Simulation summary

AgS2 in C2/m, monoclinic
functional: r2SCAN+rVV10
hole effective mass at 6° from the normal to the ab plane: 0.84 m_e
b-axis hole effective mass: 1.6 m_e
m_h* (6° from a): 2.1 m_e

SrLaCuSe3 in Pnma, orthorhombic
functional: r2SCAN+rVV10
effective mass of holes in the c direction: 0.56 m_e
b-axis hole effective mass: 1.4 m_e
m_h* along a: 2.0 m_e

Cu3Cr4(PO4)6 in P-1, triclinic
functional: r2SCAN+U
effective hole mass 21° away from the [101] direction: 19 m_e
effective hole mass 15° away from the [11−1] direction: 31 m_e

CdI2-type TiCl2 in P-3m1, trigonal
functional: r2SCAN+U+rVV10
effective hole mass parallel to the ab plane: 5.9 m_e

Cs2PSe5 in P-1, triclinic
functional: r2SCAN+rVV10
hole effective mass at 21° from the normal to the ac plane: 1.2 m_e
effective hole mass 15° away from the [011] direction: 2.8 m_e
m_h* (⊥ bc plane): 17 m_e

HgSbF6 in P4_2/mcm, tetragonal
functional: r2SCAN meta-GGA
effective hole mass parallel to the ab plane: 3.4 m_e
effective mass of holes in the c direction: 5.1 m_e

C27H41NO8S in P1
functional: r2SCAN+rVV10
m_h* (2° from a): 39 m_e

CuZrI6 in C2, monoclinic
functional: r2SCAN+rVV10
hole effective mass at 19° from the normal to the ab plane: 1.9 m_e
m_h* (19° from a): 3.1 m_e
b-axis hole effective mass: 11 m_e

ErBiI6 in C2, monoclinic
functional: r2SCAN+rVV10
m_h* (⊥ bc plane): 1.1 m_e
effective mass of holes in the c direction: 1.7 m_e
b-axis hole effective mass: 2.1 m_e

Ag(BF4)2 in C2/m, monoclinic
functional: r2SCAN+rVV10
b-axis hole effective mass: 1.4 m_e
effective hole mass 13° away from the [101] direction: 8.0 m_e
effective hole mass 20° away from the [10−1] direction: 40 m_e

MgTe in R-3m, rhombohedral
functional: r2SCAN+rVV10
effective hole mass parallel to the ab plane: 3.4 m_e
effective mass of holes in the c direction: 0.30 m_e

Nb2Ru3Sn2 in R3m, rhombohedral
functional: r2SCAN meta-GGA
effective hole mass parallel to the ab plane: 1.0 m_e
effective mass of holes in the c direction: 0.51 m_e